According to r2SCAN+U, double perovskite Ba2NiMoO6 has a total spin moment per formula unit of 0.00 μB.